1. CsYbCl3 [Pm-3m]: r2SCAN+rVV10 unit cell volume 154.1 Å³, number of formula units Z 1
2. LaSc2P3 [P-3m1]: DFT (r2SCAN) unit cell volume (6 atoms) 129.8 Å³, volume per atom 21.64 Å³
3. Ba2Ga2Al2Se7S [Cm]: DFT (r2SCAN) cell volume V 808.8 Å³, number of atoms in the cell 28
4. Tl5Sn3 [P4/mmm]: DFT-PBEsol unit-cell volume 223.8 Å³, number of formula units Z 1, volume per atom 27.97 Å³
5. TlSnNb2S4 [Pmm2]: r2SCAN+rVV10 unit cell volume (Z = 1) 170.5 Å³
6. SrPaN2 [P6_3/mmc]: DFT-PBEsol unit cell volume (Z = 2) 131.1 Å³
7. Ba2NiIrO6 [P3m1]: r2SCAN+U unit cell volume 1083 Å³, number of formula units Z 8, volume per atom 13.54 Å³
8. La2InSn [P4/mmm]: hybrid DFT (HSE06) unit-cell volume 122.3 Å³, number of atoms in the cell 4
9. MgTiIrAl [F-43m]: DFT (r2SCAN) unit cell volume (Z = 4) 239.9 Å³
10. Mg2Zn [C2/c]: DFT-PBE volume of the conventional unit cell 235.3 Å³, number of formula units Z 4
11. NbRhCo2 [P4/mmm]: DFT-PBEsol unit cell volume (4 atoms) 49.87 Å³
12. HfZr4N5 [Immm]: RPBE unit cell volume 245.6 Å³, number of formula units Z 2